First-principles data

formula & space group & functional & abs(C$_Q$) for Cu [MHz] & highest zero-field quadrupole resonance frequency of the Cu nuclei [MHz] & electric field gradient (EFG) V$_{zz}$ at zinc nuclei [×10²¹ V/m²] & asymmetry parameter of the electric field gradient at Zn & abs(C$_Q$) for Zn [MHz] & highest zero-field quadrupole resonance frequency of the Zn nuclei [MHz] \\
\hline
Sr2CuZn2P3 & P63/mmc & r2SCAN meta-GGA & 65.8 & 32.9 & 1.14 & 0.00 & 3.35 & 1.01 \\